orthorhombic LiLuMnO3 (Cmcm) by r2SCAN+U => CBM effective mass 0.50 m0
tetragonal Rb2TaOF5 (I4mm) by DFT-r2SCAN => CBM effective mass 18.00 m0
orthorhombic niobium oxide trifluoride (Cmcm) by r2SCAN+rVV10 => CBM effective mass 0.66 m0
orthorhombic CuPdSbS3 (P2_12_12_1) by DFT-r2SCAN => CBM effective mass 0.84 m0
trigonal TiSi3C4 (P3m1) by GLLB-SC => CBM effective mass 1.09 m0
triclinic C18H4I4N4S4 (P-1), under 6 GPa by rVV10 (remark: doubtful) => CBM effective mass 0.74 m0
orthorhombic Cs2NaAlBi2 (Ibam) by r2SCAN+rVV10 => CBM effective mass 0.13 m0
orthorhombic Ba3SiI2 (Fddd) by r2SCAN+rVV10 => CBM effective mass 0.44 m0
monoclinic ordered RuSe0.5S1.5 (P2_1) by DFT-r2SCAN => CBM effective mass 0.38 m0
trigonal AgMgGaF6 (P-31c) by DFT-r2SCAN => CBM effective mass 0.54 m0
C2H12ClNNa2O8P2 (P21/m) by r2SCAN+rVV10 => CBM effective mass 0.72 m0
InAlBP3 (Pmn21) by DFT-r2SCAN => CBM effective mass 0.37 m0
orthorhombic GdYFe2O6 (Pmc2_1) by r2SCAN+U => CBM effective mass 4.60 m0
CS14 (R-3m) by r2SCAN+D3(BJ) => CBM effective mass 0.58 m0
rhombohedral Ca3ScTa3N8 (R-3m) by DFT-r2SCAN => CBM effective mass 0.30 m0
triclinic RbAsIF3 (P-1) by DFT-r2SCAN => CBM effective mass 1.80 m0
beta-lithium metagallate by DFT-r2SCAN => CBM effective mass 0.42 m0
monoclinic Na2Cu2ThS4 (C2/m) by DFT-r2SCAN => CBM effective mass 0.89 m0
orthorhombic Sr3VN3 (Cmcm) by DFT-r2SCAN => CBM effective mass 1.10 m0
monoclinic YCuS2 (P2/m) by r2SCAN+D3(BJ) => CBM effective mass 0.46 m0
monoclinic MgAl2SeS3 (Cm) by DFT (LDA) => CBM effective mass 0.43 m0
rhombohedral ScIn3BN5 (R3m) by DFT-r2SCAN => CBM effective mass 0.14 m0
CrGeVO6 (P42nm) by r2SCAN+U => CBM effective mass 6.30 m0
LaCuW2O8 (P-1) by DFT-r2SCAN => CBM effective mass 4.10 m0